Computed values

## ZrNiPt6 in C2/m
r2SCAN results
quadrupole coupling size (Ni): 25.7 MHz
highest NQR line (Ni): 12.9 MHz

## Mg2CuGa3 in #25
r2SCAN results
bulk modulus: 64 GPa

## ScPuO3 in #62
r2SCAN results
hole mass (along a): 11 m_e
hole mass (along c): 26 m_e
hole mass (along b): 35 m_e

## NbRu2P12 in #15
r2SCAN results
shear modulus: 107 GPa
Young's modulus: 258 GPa
Poisson ratio: 0.20
density: 4.73 g/cm³
hydrostatic bulk modulus: 143 GPa

## Hf4Ta8BiSb2As(001) in #25
r2SCAN results
surface energy: 1.03 J/m²

## β-germanium diselenide in #14, electrons as charge carriers
HSE06 results
highest power factor over relaxation time (300 K): 6.9 ×10¹⁰ W/(m K² s)
highest power factor over relaxation time (600 K): 11 ×10¹⁰ W/(m K² s)
highest power factor over relaxation time (900 K): 13 ×10¹⁰ W/(m K² s)

## Zr3Ir in #121
r2SCAN results
electrons per atom (filled shells, Zr 4d): 3.1
band centre from the Fermi level (filled shells, Zr 4d): -1.77 eV
electrons per atom (filled shells, Ir 5d): 7.9
band centre from the Fermi level (filled shells, Ir 5d): -3.35 eV

## B20 RuGe(111), Ge-terminated, with 3 Ru beneath, from the bulk band edges
r2SCAN results
surface ionization energy: 4.92 eV

## AlB2PAs2 in #44, -1% [010] uniaxial strain
PBEsol results
longest distance from Al to its first shell of neighbours: 2.431 Å
mean transverse strain: 0.204 %

## Pd6InGe in #123
r2SCAN results
resistivity times mean free path along worst axis: 14.3 ×10⁻¹⁶ Ω m²

## ErPdGa in #62
r2SCAN results
width of hyperbolic range: 0.00 eV
mean interband ε2 from 800 to 2500 nm: 41

## C18H14N2S4 in P21/c, -0.5% biaxial strain in the (100) plane
vdW-DF-C09 results
remark: doubtful
mean electron mass: 3.11 electron masses

## Ca5Ag4Zn in #123
r2SCAN results
nearest neighbours (Ca–Zn): 3.17 Å
nearest neighbours (Ca–Ag): 3.19 Å

## BaCuScTe3 in Cmcm, (130) surface, ending in Cu over Ba, from the bulk band edges
HSE06 results
surface electron affinity: 3.25 eV

## LaPtBr in #198
r2SCAN results
theoretical band gap: 2.43 eV

## Na3GdBr6 in #14
r2SCAN+rVV10 results
energy above hull: 19 meV/atom
cohesive energy: 3.57 eV/atom
density: 4.05 g/cm³